Calculated properties

| formula | space group | functional | refractive index n (λ → ∞) | high-frequency dielectric constant | n(589 nm) | birefringence in the long-wavelength limit | refractive-index anisotropy at 589 nm | V-number |
|---|---|---|---|---|---|---|---|---|
| Rb₂CaH₄ | No. 139 | r2SCAN shifted to the HSE06 gap | 1.64 | 2.70 | 1.68 | 0.002 | 0.004 | 21 |